Computed values

Calculations on orthorhombic K2SrCdSb2 [Pmc21, #26] with r2SCAN+rVV10 yield a cell volume (Z = 2) of 397.6 Å³ and a volume per atom of 33.13 Å³.
Calculations on monoclinic Sc2SeS2 [C2/m, #12] with HSE06 yield a conventional cell volume of 444.6 Å³ and a number of formula units Z of 4.